Computed values

- YWO4 in Cmmm, under biaxial strain of +3% in the (010) plane, other dimensions fixed: r²SCAN mean NN distance 2.034 Å, distance from tungsten to the closest atom in its first coordination shell 1.921 Å, longest W bond length in the first coordination shell 2.081 Å
- LaFe in R-3m: r2SCAN+rVV10 main component Vzz of the EFG tensor at La 9.60 ×10²¹ V/m², lanthanum electric field gradient (EFG) asymmetry parameter 0.00, abs(CQ) for La 47.8 MHz, highest La NQR frequency 10.2 MHz, main component Vzz of the EFG tensor at Fe 6.68 ×10²¹ V/m², iron electric field gradient (EFG) asymmetry parameter 0.00
- Cs3Sr2UO6 in C2/m: r2SCAN+U cesium 5p occupation number per atom 5.9, mean energy of the filled cesium 5p states measured from the valence band edge -9.31 eV, uranium 6d occupation number per atom 1.7, mean energy of the filled uranium 6d states measured from the valence band edge -3.39 eV, uranium 5f occupation number per atom 2.6, mean energy of the filled uranium 5f states measured from the valence band edge -1.40 eV
- Nb7SeS in C2/m: r²SCAN volume per atom 18.3 Å3/atom
- Ru2MoAl7Co in Cm: PBEsol magnetic moment 0.13 Bohr magnetons per atom
- Na3PrNd2Te6 in C2/m: r2SCAN+rVV10 m*_DOS (electrons) 1.1 m₀, effective conduction band density of states (300 K) 3.1e+19 cm^-3, energy offset of the second conduction band from the first 0.28 eV, hole effective mass mp* 0.70 m₀, DOS effective mass m*_DOS (holes) 1.3 m₀, effective density of states in the valence band at 300 K 3.9e+19 cm^-3
- Y3Mg4Ag in P4/mmm: r²SCAN (remark: metallic, and in good metals electrons carry most of the heat) Pugh ratio (K/G) 2.02, compressional wave velocity 4.48 km/s, shear wave velocity 2.45 km/s, vm 2.73 km/s, ΘD 277 K, glass limit of κ_lat 0.61 W/(m·K)
- BaRh3Ge2(11-21) surface in P6/mmm: r²SCAN surface energy σ 1.24 J/m^2
- Sm3IrO7 in P2_12_12_1: r²SCAN volumetric mass density 8.41 g/cm³, energy relative to competing phases -3 meV atom⁻¹
- Na2Cd2F4BrCl in I4mm: SevenNet-0 (machine-learned potential) frequency of the lowest Γ-point optical mode (negative values denote imaginary frequencies) 30.98 cm^-1
- AcInIO6 in P312: r²SCAN abs(CQ) for O 6.59 MHz, highest O NQR frequency 1.89 MHz
- Y2RhSb in P2_1/m: r²SCAN stiffness matrix element C44 46.7 GPa, stiffness matrix element C55 34.9 GPa, stiffness matrix element C66 54.5 GPa, stiffness matrix element C15 -10.9 GPa, stiffness matrix element C25 -0.8 GPa, stiffness matrix element C35 10.5 GPa
- YB2C2 in P4/mbm: optB86b-vdW volume per atom 10.1 Å3/atom
- PuTiBr6 in C2/m: r2SCAN+U+rVV10 distance to the convex hull 65 meV atom⁻¹, volumetric mass density 5.11 g/cm³, energy of formation including the spin-orbit interaction -1.601 eV atom⁻¹
- Sm3Pd3Ga8 in Immm: r²SCAN volume per atom 18.5 Å3/atom
- beta-Ca3N2: r²SCAN avg. Bader charge (Ca) 1.38 e, avg. Bader charge (N) -2.07 e
- Zr2WTi2C5 in R3m, -1% uniaxial strain along [0001]: PET-OMat-S (machine-learned potential) strain energy Es 1.397 meV atom⁻¹, axial stress under uniaxial loading (tensile positive) -3.899 GPa
- MgPt8(110) surface in I4/mmm, 17.6 Å thick film: PBEsol surface energy σ 2.19 J/m^2
- SrS2 in I4/mcm, substitutional Se impurity at the S site (Se_S): r2SCAN with HSE06 band edges (0/1-) CTL above the VBM 1.96 eV, (0/1-) CTL below the CBM 0.39 eV, (1-/2-) CTL above the VBM 2.27 eV, (1-/2-) CTL below the CBM 0.08 eV
- 1:2 ordered perovskite Ba3CoTa2O9: r2SCAN+U spacing between the uppermost valence band and the next one of like spin 0.04 eV
- Pd5CuAs in P4/mmm: r²SCAN partial DOS of Pd 4d states at EF per eV and Pd atom 0.29, partial DOS of Cu 3d states at EF per eV and Cu atom 0.33, partial DOS of As 4s states at EF per eV and As atom 0.079, partial DOS of As 4p states at EF per eV and As atom 0.41
- Y8PtSb3Te4 in R-3m: r2SCAN+rVV10 B0 63 GPa
- V3TiC4 in Cmmm: PBEsol volumetric mass density 5.746 g/cm³, mean NN distance 2.065 Å, lattice constant a 5.885 Å, unit cell dimension b 8.309 Å, lattice constant c 2.940 Å, average of the 6 shortest interatomic distances from the V site 2.071 Å
- C24H28N2O4 in C2/c, pressurized to 2 GPa: r2SCAN+D3(BJ) average electron effective mass 1.42 m₀
- Ba3Mo2O2(PO4)4 in P-1: r2SCAN+U and HSE06 strongest IR peak position 1077 cm^-1, highest infrared intensity among the vibrational modes 2623 km/mol, infrared intensity sum 23379 km/mol, wavenumber of the highest-lying longitudinal polar phonon 1173 cm^-1
- SrSn2Se4 in I222: r2SCAN+rVV10 shifted to the HSE06 gap calculated optical absorption onset relative to Eg 0.42 eV, absorption threshold for vertical transitions at α = 10 μm⁻¹ 1.94 eV, direct optical absorption coefficient α at λ = 589 nm 46 per μm, photovoltaic efficiency limit of a 0.5 μm film from direct optical transitions 18.8 %
- ordered Mg0.5Cd0.5Te in I-42d, substitutional Li impurity at the Mg site (Li_Mg), growth conditions giving the lowest defect formation energy: r2SCAN+rVV10 with HSE06 band edges (remark: further charges may be stable) defect formation energy at the valence band maximum (q = +1) 1.02 eV, defect formation energy at the valence band maximum (q = 0) 1.00 eV, defect formation energy at the valence band maximum (q = -1) 1.43 eV
- TiV3O9 in Cc: r2SCAN+U and HSE06 strongest IR peak position 775 cm^-1, highest infrared intensity among the vibrational modes 3419 km/mol, infrared intensity sum 30875 km/mol, wavenumber of the highest-lying longitudinal polar phonon 1018 cm^-1
- Tb3OsO7 in Cmcm: r²SCAN TMF (4f moments excluded) 274 K, Curie–Weiss temperature excluding 4f moments -256 K, magnon bandwidth 54 meV, largest spin-wave velocity 30 km/s
- MnSnS4 in P2/m: r2SCAN+rVV10 stiffness matrix element C11 144 GPa, stiffness matrix element C12 31.2 GPa, stiffness matrix element C13 10.9 GPa, stiffness matrix element C22 141 GPa, stiffness matrix element C23 10.6 GPa, stiffness matrix element C33 31.4 GPa
- Rb2Zn2SbAs in P-6m2: r2SCAN+rVV10 spectral reflectance R(λ) at 450 nm 32 %, spectral reflectance R(λ) at 550 nm 33 %, spectral reflectance R(λ) at 633 nm 31 %, spectral reflectance R(λ) at 650 nm 30 %
- GeSe2 in I-42d: r2SCAN+D3(BJ) photon energy at which the absorption coefficient reaches 10 μm⁻¹ 2.499 eV, reflectance at 589 nm 27.24 %, RI at 589 nm 3.183, optical constant k at λ = 589 nm 0.002, RI at 193 nm 1.977, optical constant k at λ = 193 nm 1.849; vs experiment: GeSe2 (phase not stated): refractive index 2.83 (at 589 nm, middle principal value)